orthorhombic ZnHg5Se5Te in Pmm2 by HSE12 -> calculated direct band gap 0.315 eV
orthorhombic Cu9NiPt2 in Cmmm, +4.5% equibiaxial strain in (001), other strain components zero by WC -> calculated band gap Eg 0.00 eV
cubic RuZr63 in Im-3m by r²SCAN (remark: the magnetic order is undecided) -> net magnetization 0.02 μ_B/atom
Ni2PdP, thin (010)-oriented layer, ca. 8 Å thick, in the ordered crystal's own setting, outermost Pd sites occupied by Pt by HSE -> work function Φ 5.13 eV
tetragonal Ir5Sc2SiB2 in P4/mbm by r²SCAN -> zz component of the B electric-field-gradient tensor in its principal axis system -0.38 ×10²¹ V/m², ηQ(B) 0.20, magnitude of the B quadrupole coupling constant 0.369 MHz, maximum boron nuclear quadrupole resonance (NQR) frequency 0.186 MHz
SrVO2(PO4) in P21/c by HSE -> high-frequency relative permittivity 3.26, index of refraction 1.81, optical anisotropy Δn 0.092, reflectance in the transparent region below the gap 0.083, electronic dipole polarizability 11.7 Å³ per formula unit
orthorhombic HgMg3S4 in Pmn21, Li_Hg by r2SCAN with HSE06 band edges -> ZPL (e⁻ capture at q = 0) 2.27 eV, Franck-Condon shift dFC for capture of an electron by a center of charge 0 0.88 eV, ⟨ħω⟩ (e⁻ capture, initial q = 0) 29 meV, lower bound on the electron–phonon coupling strength (Huang–Rhys S) for electron capture at defect charge 0 29.8, classical electron capture barrier for charge state 0 0.55 eV, peak photon energy emitted if electron capture by the 0 charge state is radiative 1.39 eV
Ca2IrZnC in P4/mmm, at 10 GPa by LDA -> density of states within about 0.2 eV of the Fermi energy 0.442 states/eV per atom
tetragonal NiCoBaGe2 in I-4m2 by r²SCAN -> intraband plasma frequency 2.86 eV, rms Fermi velocity ⟨v_F²⟩^(1/2) 4.01 ×10⁵ m/s, electrical resistivity times electron MFP 26.4 ×10⁻¹⁶ Ω m², plasma frequency along the direction where it is lowest 1.72 eV, ħω_p (max) 3.28 eV, ρλ product along the best axis 20.6 ×10⁻¹⁶ Ω m²
monoclinic Co3N22H8 in P21/c by r2SCAN shifted to the HSE06 gap -> refractive index at 589 nm for light polarized at 5° to a 1.69, refractive index at 589 nm for light polarized nearly perpendicular to the ab plane 1.99, index of refraction along b at a wavelength of 589 nm 2.07
orthorhombic Cu5Ge in Cmmm by PET-MAD-S 1.6 (machine-learned potential) -> E_f 0.03 eV/atom
triclinic MgAgF6 in P-1 by HSE -> calculated band gap Eg 2.10 eV
Al(001) bonded to corundum-type Al2O3(01−12) by r2SCAN+rVV10 with HSE06 band edges -> electron Schottky barrier 3.32 eV; vs measured: Al on Al2O3: Schottky barrier for electrons = 1.5 eV (film, barrier 1 of asymmetric Al-Al2O3-Al tunnel junction, tunnel current temperature dependence)
Tl2MnBr5 in Cm by r2SCAN+U+rVV10 -> minimum manganese–bromine bond distance d_min 2.47 Å, minimum thallium–bromine bond distance d_min 3.33 Å
orthorhombic SnPd2Ba2(010) surface in Immm by r2SCAN+rVV10 -> surface formation energy 0.79 J/m^2
monoclinic Al3In5N8 in Cm by r²SCAN -> calculated direct band gap 0.859 eV
orthorhombic Au2NaPSe4 in I222 by r2SCAN+rVV10 -> calculated min. direct gap (incl. SOC) 1.06 eV
hexagonal ZnRhZr in P-62m by r²SCAN -> 4d-projected local density of states at the Fermi level per eV per zirconium atom 1.04, 4d-projected local density of states at the Fermi level per eV per rhodium atom 0.42, 3d-projected local density of states at the Fermi level per eV per zinc atom 0.013
In5Sn4Bi in P4/mmm by r²SCAN -> bulk resistivity times mean free path along the axis where the product is largest 11.3 ×10⁻¹⁶ Ω m²
Ru9Pt in P-6m2 by GGA-PBEsol -> lattice parameter a 2.697 Å, unit cell dimension c 21.40 Å, theoretical density 13.61 g/cc, average nearest-neighbor distance ⟨dNN⟩ 2.617 Å
monoclinic Ga4Co2FeMn in C2/m by r²SCAN -> density of states at the Fermi level 0.30 per eV per atom
NaLiCa2I6 in R3 by HSE -> E_f -1.67 eV/atom
tetragonal Pt8Co in I4/mmm by HSE03 -> atomic volume 15.0 Å³/atom
hexagonal Ca2Zn2SiGa in P-6m2 by GGA-PBEsol -> atomic volume 20.4 Å³/atom